First-principles data

At the r2SCAN+rVV10 level, the yttrium bismuth telluride Y₃Bi₂Te [Immm] shows an elastic constant C11 of 110 GPa, an elastic constant C12 of 16.8 GPa, an elastic constant C13 of 60.8 GPa, an elastic constant C22 of 158 GPa, an elastic constant C23 of 16.5 GPa and an elastic constant C33 of 109 GPa.
According to DFT (r2SCAN), intermetallic Mg₄RhPtSn₂ [P6̄m2] has a Rh-4d N(E_F) per eV per Rh atom of 0.25, a Pt-5d N(E_F) per eV per Pt atom of 0.10, a Sn-5s N(E_F) per eV per Sn atom of 0.027 and a Sn-5p N(E_F) per eV per Sn atom of 0.28.